First-principles data

## Ca5InGa2 (I4/mcm, #140)
r2SCAN results
first-neighbor distance r(Ga–Ga): 2.46 Å
NN Ca–Ga separation: 3.18 Å
NN Ca–In separation: 3.39 Å